Formula, Symmetry, Method, Result
UB2C, "R-3m, rhombohedral", PBEsol, unit-cell volume (hexagonal axes) 384.9 Å³; number of formula units Z 9; volume per atom 10.69 Å³
Cs2Hf3O6(O2), "C2/m, monoclinic", HSE06, cell volume V (52 atoms) 957.3 Å³
NaScSe2, "P-3m1, trigonal", MS2, volume of the unit cell (Z = 1) 92.58 Å³
ordered Ba0.5Ca0.5TiO3, "Amm2, orthorhombic", RPBE, unit cell volume 263.6 Å³; number of atoms in the cell 20